First-principles data

EAM (force field) run on Fe2CoPd2Ni3 (Pmm2) finished: volume of the unit cell = 97.91 Å³, number of formula units Z = 1
r²SCAN run on Pd4AgHg3 (P4/mmm) finished: cell volume V = 136.9 Å³, number of atoms in the cell = 8